Computed values

* MgLaAgIn in F-43m: DFT (PBEsol) cell volume 384.7 Å³, number of atoms in the cell 16, volume per atom 24.04 Å³
* TlPd2Te3 in P-3m1, #164: DFT (r2SCAN) cell volume (12 atoms) 329.4 Å³
* Pb2CdS2Se in P3m1, #156: DFT (r2SCAN) conventional cell volume 151.9 Å³, number of formula units Z 1, volume per atom 25.31 Å³
* Ba2ScGaO4F2 in I4/mmm, #139: DFT (PBEsol) cell volume 274.5 Å³, number of atoms in the cell 20
* HfSiC2 in P63mc: DFT (PBE) unit cell volume (Z = 2) 106.0 Å³, volume per atom 13.25 Å³
* TiRh2 in Cmmm, #65: r2SCAN+SOC volume of the conventional unit cell (12 atoms) 170.8 Å³
* ferroelectric lithium metatantalate: DFT (r2SCAN) conventional cell volume (hexagonal axes, 30 atoms) 315.4 Å³
* Sc2IrAl in Fm-3m, #225: DFT (PBE) unit cell volume 287.0 Å³, number of atoms in the cell 16, volume per atom 17.94 Å³
* La2OS2 in Pnma, #62: PET-MAD-S 1.6 (machine-learned potential) conventional cell volume 466.1 Å³, number of formula units Z 4, volume per atom 23.30 Å³
* AlB2-type hafnium diboride in P6/mmm, #191: vdW-DF-cx conventional cell volume (3 atoms) 29.52 Å³
* Cs2RbRhF6 in R-3: SCAN+rVV10 (remark: doubtful) conventional cell volume (hexagonal axes, 30 atoms) 576.6 Å³
* CaCuZn2 in R3m: hybrid DFT (HSE06) cell volume V (hexagonal axes) 247.0 Å³, number of atoms in the cell 12
* Zr4Ta4SiCN4 in C222, #21: MACE-MPA-0 (machine-learned potential) cell volume V (28 atoms) 391.4 Å³
* AlIn3SbAs3 in R3m: DFT (PBEsol) cell volume (hexagonal axes) 679.6 Å³, number of formula units Z 3
* YMoO3 in Pnma, #62: r2SCAN+rVV10 volume of the conventional unit cell (20 atoms) 240.6 Å³
* ordered Sn0.375Ge0.625 in R3, #146: DFT (r2SCAN) unit cell volume (hexagonal axes) 599.5 Å³, number of atoms in the cell 24, volume per atom 24.98 Å³
* Ti2AgAl3 in R-3m, #166: SevenNet-0 (machine-learned potential) volume of the conventional unit cell (hexagonal axes) 298.7 Å³, number of formula units Z 3
* Mg4IrPtGe2 in P-6m2, #187: DFT (r2SCAN) unit cell volume (Z = 1) 139.3 Å³
* bismuth(III) telluride (Bi2Te3) in R-3c, #167: B1WC volume of the unit cell (hexagonal axes, Z = 6) 1102 Å³
* Sr2HgPBi in P2_1/m, #11: DFT (r2SCAN) unit cell volume 330.1 Å³, number of atoms in the cell 10, volume per atom 33.01 Å³
* Fe2SeTe in P-6m2, #187: DFT (PBE) (remark: doubtful) volume of the unit cell 71.61 Å³, number of formula units Z 1
* PdPtSi2 in P4mm, #99: AM05 unit cell volume (4 atoms) 56.10 Å³
* Cs2Sb in Pnma, #62: r2SCANh volume of the unit cell (Z = 8) 1185 Å³
* BaHfBi2 in R-3m, #166: optB88-vdW unit cell volume (hexagonal axes, Z = 3) 408.3 Å³
* Ni3CuAl2 in P4/mmm: DFT (PBEsol) conventional cell volume 68.33 Å³, number of formula units Z 1
* Si5Ge4Sn in R3m, #160: DFT (r2SCAN) unit-cell volume (hexagonal axes) 672.9 Å³, number of formula units Z 3
* CaInI3 in R3m, #160: DFT (r2SCAN) cell volume V (hexagonal axes, Z = 3) 715.5 Å³, volume per atom 47.70 Å³
* dirubidium manganese tetrachloride (Rb2MnCl4) in I4/mmm, #139: r2SCAN+U+rVV10 volume of the unit cell 405.0 Å³, number of atoms in the cell 14
* Ba4P2S in Fd-3m, #227: PET-OMAD-S (machine-learned potential) unit cell volume 2290 Å³, number of formula units Z 8
* ScMoN3 in Ama2, #40: DFT (LDA) volume of the conventional unit cell (20 atoms) 250.8 Å³, volume per atom 12.54 Å³
* Na2ZnSiS4 in I-4, #82: DFT (LDA) volume of the unit cell (16 atoms) 333.6 Å³, volume per atom 20.85 Å³
* V3Ru2Ir in C2/m, #12: DFT (PBEsol) cell volume V (12 atoms) 160.0 Å³